Calculated properties

crystal	space group	system	theory	remark	result
monoclinic sodium praseodymium iridium oxide (NaPr2IrO6)	#14	-	DFT-r2SCAN	without LO-TO splitting	highest Γ-point phonon frequency 682 cm-1
V2B2O5	P21/c	-	r2SCAN+DMFT at 600 K	-	minimum of the magnetic-ion character at the VBM and at the CBM (DMFT, 0 if gapless or if the gap is set by a wide band) 64 %
monoclinic magnesium mercury oxide (Mg3HgO4)	#12	-	PET-MAD-S 1.6 (machine-learned potential)	-	B_0 137 GPa
orthorhombic magnesium beryllium sulfide (Mg3BeS4)	#31	-	DFT-HSE06	-	maximum directional lattice thermal conductivity κ_lat at T = 300 K (BTE with HSE06 force constants) 19.78 W/mK
triclinic SrFe(CO3)2	#2	-	r2SCAN+U	-	stiffness matrix element C24 17.7 GPa; stiffness matrix element C25 -9.7 GPa; stiffness matrix element C26 3.8 GPa; stiffness matrix element C34 -1.9 GPa; stiffness matrix element C35 0.7 GPa; stiffness matrix element C36 2.4 GPa
tetragonal yttrium nickel nitride (Y2NiN2)	#139	-	DFT-r2SCAN	-	average QTAIM atomic volume of Y 13.3 Å3; average QTAIM atomic volume of Ni 17.3 Å3; average QTAIM atomic volume of N 13.7 Å3
amorphous (SiO2)0.974(K2O)0.026	-	-	DFT-r2SCAN	a learned potential made the glass	dielectric constant κ (static) 4.089
orthorhombic Nd2SiO4Se	#57	-	DFT-r2SCAN	-	mean atoms-in-molecules (AIM) charge on Nd 2.18 e; mean atoms-in-molecules (AIM) charge on Si 3.30 e; mean atoms-in-molecules (AIM) charge on O -1.60 e; mean atoms-in-molecules (AIM) charge on Se -1.28 e
monoclinic scandium lutetium indium sulfide (Sc6Lu2InS3)	#12	-	DFT-r2SCAN	-	min. optical phonon freq. at Γ (imag. as negative) 51.88 cm-1
Li2O(111) on a CdTe(111)B substrate	-	-	r2SCAN+rVV10	-	separation work 0.589 J m-2; smallest cross-interface atomic separation 2.13 Å; dipole potential step across the interface -1.05 eV
sinoite (disilicon dinitride oxide)	-	manganese incorporated on the silicon sublattice, in the growth that favours it most	r2SCAN with HSE06 band edges	further charges may be stable	energy of formation for net charge +1 with the electron chemical potential at the VBM 1.42 eV; energy of formation for net charge 0 with the electron chemical potential at the VBM 2.98 eV; energy of formation for net charge -1 with the electron chemical potential at the VBM 5.64 eV; energy of formation for net charge -2 with the electron chemical potential at the VBM 9.79 eV; energy of formation for net charge -3 with the electron chemical potential at the VBM 16.51 eV
GdMo16O44	P1	-	r2SCAN+U	-	B_0 36 GPa
LiPb2SbTe4	P2/m	-	r2SCAN+rVV10 shifted to the HSE06 gap	-	calculated onset energy in excess of the band gap E_g 0.28 eV; direct absorption onset at α = 10 μm⁻¹ 0.94 eV; direct contribution to the absorption coefficient at 589 nm 100 per μm; ideal solar conversion efficiency of a 0.5 micron thick PV cell without phonon-assisted absorption 1.3 %
antiperovskite Sc3AlC	-	-	DFT-r2SCAN	-	stiffness matrix element C11 234 GPa; stiffness matrix element C12 42.1 GPa; stiffness matrix element C44 86.9 GPa
LiCd2GaS4	I-42m	+1.5% biaxial strain in the (001) plane	DFT (LDA)	-	calculated E_g (direct) 1.943 eV
Rb(H2S)(SH)	P-1	-	r2SCAN+rVV10	-	formation energy from the elements -0.5 eV per atom
monoclinic Ca-Ir-Sn compound Ca4IrSn	#15	-	DFT-r2SCAN	-	PDOS(E_F) of calcium 3d orbitals per eV per atom of Ca 0.39; PDOS(E_F) of iridium 5d orbitals per eV per atom of Ir 0.23; PDOS(E_F) of tin 5s orbitals per eV per atom of Sn 0.031; PDOS(E_F) of tin 5p orbitals per eV per atom of Sn 0.60
hexagonal Sc-Sn-Bi compound Sc10Sn3Bi3	#189	-	DFT-r2SCAN	-	stiffness matrix element C11 147 GPa; stiffness matrix element C12 55.5 GPa; stiffness matrix element C13 31.5 GPa; stiffness matrix element C33 129 GPa; stiffness matrix element C44 43.4 GPa
monoclinic silver indium fluoride (Ag5In2F12)	#12	-	DFT-HSE06	-	calculated direct band gap 1.70 eV
In2Ge2ScGaS6	C2	-	DFT-PBEsol	doubtful: the gap is so narrow that the bands may be inverted	harmonic average of the effective mass of holes over crystal directions 0.453 mₑ
monoclinic CdGeAsP	#9	aluminum incorporated on the germanium sublattice, in the growth that favours it most	r2SCAN with HSE06 band edges	-	formation energy with the Fermi level at midgap 0.33 eV
tetragonal Ni-Al compound NiAl8	#139	-	DFT-r2SCAN	-	calculated energy gap 0.0 eV
monoclinic Ba2ZnSi2O7	#15	lithium incorporated on the zinc sublattice	r2SCAN with HSE06 band edges	further charges may be stable	PL band width W(300 K) for electron capture by the 0 state 0.77 eV
Nb2MoZn	P4/mmm	-1.5% uniaxial strain along [110]	BEEF-vdW	-	N(E) within ~0.2 eV of E_F 0.510 states/eV per atom; strain energy 2.401 meV atom⁻¹; uniaxial stress (+ tensile, − compressive) -3.039 GPa
trigonal ZrSn2S3Se3	#156	-	r2SCAN+SOC	-	calculated energy gap 0.7 eV
tetragonal lanthanum iridium gold germanide (La2IrAu3Ge4)	#99	-	PBEsol with spin–orbit coupling	-	EPC constant λ 0.44; proportion of the total e-ph coupling strength λ carried by the three lowest-lying branches 24 %; superconducting critical temperature T_c 0.36 K; anisotropic superconducting transition temperature 0.36 K; superconducting transition temperature from the McMillan formula 0.43 K; Tc (Allen-Dynes) 0.44 K
orthorhombic Ba-Ca-Cu compound BaCaCu2	#38	-	DFT-r2SCAN	-	plasma energy ħω_p 3.49 eV; root-mean-square Fermi velocity 4.39 ×10⁵ m/s; product of resistivity and mean free path 19.6 ×10⁻¹⁶ Ω m²; ω_p,min 2.67 eV; largest intraband plasma frequency 4.14 eV; ρ × λ (best axis) 15.5 ×10⁻¹⁶ Ω m²
monoclinic Sr-Cu-Zn compound Sr3Cu4Zn2	#12	-	DFT-r2SCAN	-	imaginary part of the interband dielectric function at 0.5 eV 99; imaginary part of the interband dielectric function at 0.75 eV 52; imaginary part of the interband dielectric function at 1 eV 32; imaginary part of the interband dielectric function at 1.25 eV 22; imaginary part of the interband dielectric function at 1.5 eV 15; imaginary part of the interband dielectric function at 2 eV 9.2
cubic neptunium tin fluoride (NpSnF6)	#225	-	DFT-r2SCAN	-	abs(m_spin) on Np (SOC) 2.47 Bohr magnetons
trigonal calcium iron lead oxide (Ca3Fe2PbO9)	#164	-	vdW-DF2	-	net magnetic moment μ 0.4 Bohr magnetons per atom
NiSnO3	R-3	-	HISS	-	calculated energy gap 4.6 eV
orthorhombic Ca2Pd4SiGeP2	#38	-	DFT-r2SCAN	-	V/N 17 Å³/atom